First-principles data

Q: What does PBEsol+DMFT give for InCo2Ge (Fm-3m, #225)?
A: The Sommerfeld constant is 34.420 mJ/(mol K²).

Q: What does r2SCAN meta-GGA give for SnMgLa (P63/mmc, #194)?
A: The E_above_hull is 19 meV atom⁻¹, the cohesion energy is 3.65 eV atom⁻¹, the Fermi-level density of states is 0.22 per eV per atom, the band value of the electronic specific heat coefficient is 1.56 mJ/(mol K²), the calculated density is 5.43 g/cc and the formation enthalpy with spin-orbit coupling is -0.690 eV atom⁻¹.

Task: estimate the r2SCAN meta-GGA result for Pt2Zr3 (P4/mbm, #127).
Answer: E_above_hull 55 meV atom⁻¹, cohesion energy 6.61 eV atom⁻¹, Fermi-level density of states 0.97 per eV per atom, band value of the electronic specific heat coefficient 11.40 mJ/(mol K²), calculated density 11.07 g/cc and formation enthalpy with spin-orbit coupling -0.921 eV atom⁻¹

Q: What does r2SCAN meta-GGA give for MgGeN2 (P3m1)?
A: The entropy at 298.15 K is 59.32 J/(mol K).

Q: What does r2SCAN meta-GGA give for PaCeBa2N4 (P2/m, #10)?
A: The E_above_hull is 3 meV atom⁻¹, the cohesion energy is 5.61 eV atom⁻¹, the Fermi-level density of states is 0.46 per eV per atom, the band value of the electronic specific heat coefficient is 8.72 mJ/(mol K²), the calculated density is 7.90 g/cc and the formation enthalpy with spin-orbit coupling is -1.431 eV atom⁻¹.

Task: estimate the r2SCAN meta-GGA result for Mg5Sc2Li (I4/mmm, #139).
Answer: E_above_hull 19 meV atom⁻¹, cohesion energy 2.30 eV atom⁻¹, Fermi-level density of states 0.68 per eV per atom, band value of the electronic specific heat coefficient 12.80 mJ/(mol K²) and calculated density 2.01 g/cc

Task: estimate the PBEsol+DMFT result for RhZnF6 (P-3, #147).
Answer: Sommerfeld constant 8.920 mJ/(mol K²)

Q: What does PBEsol+DMFT at 600 K with a fixed double counting give for Cu3NiCo (R3m, #160) (double counting: fixed, bands: pbesol, kelvin: 600)?
A: The smaller of the magnetic-ion shares of the valence and conduction band edge states in DMFT, taken as 0 when no gap exists or a wide band sets it is 0.00 % and the electronic heat capacity coefficient by DMFT is 48.5 mJ/(mol K²).

Q: What does r2SCAN meta-GGA give for GaY3 (Immm, #71)?
A: The E_above_hull is 77 meV atom⁻¹, the cohesion energy is 4.13 eV atom⁻¹, the Fermi-level density of states is 0.83 per eV per atom, the band value of the electronic specific heat coefficient is 7.80 mJ/(mol K²) and the calculated density is 5.01 g/cc.

Q: What does r2SCAN meta-GGA give for Al3Ga2Zr (C2/c, #15)?
A: The E_above_hull is 86 meV atom⁻¹, the cohesion energy is 3.98 eV atom⁻¹, the Fermi-level density of states is 0.34 per eV per atom, the band value of the electronic specific heat coefficient is 4.74 mJ/(mol K²) and the calculated density is 5.09 g/cc.

Task: estimate the r2SCAN meta-GGA result for Ga2CoSe4 (I-4, #82).
Answer: vib. entropy (50 K) 30.1 J/(mol K), vib. entropy (100 K) 87.5 J/(mol K), vib. entropy (200 K) 181.3 J/(mol K), vib. entropy (298 K) 245.0 J/(mol K), vib. entropy (600 K) 363.3 J/(mol K) and vib. entropy (1000 K) 451.5 J/(mol K)

Task: estimate the r2SCAN meta-GGA result for MgCa7 (I4/mmm, #139).
Answer: E_above_hull 27 meV atom⁻¹, cohesion energy 2.03 eV atom⁻¹, Fermi-level density of states 1.08 per eV per atom, band value of the electronic specific heat coefficient 20.40 mJ/(mol K²) and calculated density 1.59 g/cc

Q: What does r2SCAN meta-GGA give for Sr2CaAg9 (R-3m)?
A: The E_above_hull is 42 meV atom⁻¹, the cohesion energy is 2.82 eV atom⁻¹, the Fermi-level density of states is 0.34 per eV per atom, the band value of the electronic specific heat coefficient is 9.7 mJ/(mol K²) and the calculated density is 7.37 g/cc.

Q: What does PBEsol+DMFT give for the (10-10) face of Al3NiTi2 (P63/mmc, #194) (4.4-Å-thick slab)?
A: The Sommerfeld constant is 21.948 mJ/(mol K²).

Q: What does r2SCAN meta-GGA give for Ba2GeS3F2 (Pnma, #62)?
A: The isochoric molar heat capacity at 50 K is 54.4 J/(mol K), the isochoric molar heat capacity at 100 K is 115.2 J/(mol K), the isochoric molar heat capacity at 200 K is 167.2 J/(mol K), the isochoric molar heat capacity at 298 K is 183.2 J/(mol K), the isochoric molar heat capacity at 600 K is 195.2 J/(mol K) and the isochoric molar heat capacity at 1000 K is 197.6 J/(mol K).

Q: What does r2SCAN meta-GGA give for In2AgS4 (Fd-3m, #227)?
A: The E_above_hull is 96 meV atom⁻¹, the cohesion energy is 3.30 eV atom⁻¹, the Fermi-level density of states is 0.99 per eV per atom, the band value of the electronic specific heat coefficient is 16.38 mJ/(mol K²) and the calculated density is 4.89 g/cc.

Q: What does r2SCAN meta-GGA give for Co2GdB2 (I4/mmm, #139)?
A: The E_above_hull is 0.0 meV atom⁻¹, the cohesion energy is 5.66 eV atom⁻¹, the Fermi-level density of states is 0.33 per eV per atom, the band value of the electronic specific heat coefficient is 3.95 mJ/(mol K²) and the calculated density is 8.21 g/cc.

Q: What does r2SCAN meta-GGA give for Eu2SbH (P4/nmm, #129)?
A: The E_above_hull is 0.0 meV atom⁻¹, the cohesion energy is 3.39 eV atom⁻¹, the Fermi-level density of states is 0.36 per eV per atom, the band value of the electronic specific heat coefficient is 3.36 mJ/(mol K²), the calculated density is 7.09 g/cc and the formation enthalpy with spin-orbit coupling is -1.084 eV atom⁻¹.

Q: What does r2SCAN meta-GGA give for RuZr3O (Cmcm, #63)?
A: The E_above_hull is 50 meV atom⁻¹, the cohesion energy is 6.67 eV atom⁻¹, the Fermi-level density of states is 0.49 per eV per atom, the band value of the electronic specific heat coefficient is 5.80 mJ/(mol K²) and the calculated density is 7.73 g/cc.

Task: estimate the r2SCAN meta-GGA result for AuHf4C2Sb (P-6m2, #187).
Answer: E_above_hull 50 meV atom⁻¹, cohesion energy 6.63 eV atom⁻¹, Fermi-level density of states 0.56 per eV per atom, band value of the electronic specific heat coefficient 10.64 mJ/(mol K²), calculated density 13.03 g/cc and formation enthalpy with spin-orbit coupling -0.806 eV atom⁻¹

Task: estimate the r²SCAN+rVV10 result for amorphous In78Al13Si9 oxide (remark: a learned potential made the glass).
Answer: S_vib(300 K) 2.48 k_B per atom and zero-point vibrational energy 68.3 meV atom⁻¹

Task: estimate the r2SCAN meta-GGA result for CaSc3B4O12 (R32, #155).
Answer: isochoric molar heat capacity at 50 K 40 J/(mol K), isochoric molar heat capacity at 100 K 132 J/(mol K), isochoric molar heat capacity at 200 K 258 J/(mol K), isochoric molar heat capacity at 298 K 328 J/(mol K), isochoric molar heat capacity at 600 K 430 J/(mol K) and isochoric molar heat capacity at 1000 K 470 J/(mol K)

Task: estimate the r2SCAN meta-GGA result for Hf2TiNi2Pd2As4 (Pm).
Answer: E_above_hull 40 meV atom⁻¹, cohesion energy 4.99 eV atom⁻¹, Fermi-level density of states 0.10 per eV per atom, band value of the electronic specific heat coefficient 2.5 mJ/(mol K²), calculated density 9.52 g/cc and formation enthalpy with spin-orbit coupling -0.770 eV atom⁻¹

Task: estimate the r2SCAN meta-GGA result for AuLaAs2 (P4/nmm, #129).
Answer: E_above_hull 34 meV atom⁻¹, cohesion energy 4.18 eV atom⁻¹, Fermi-level density of states 0.23 per eV per atom, band value of the electronic specific heat coefficient 2.20 mJ/(mol K²), calculated density 8.95 g/cc and formation enthalpy with spin-orbit coupling -0.908 eV atom⁻¹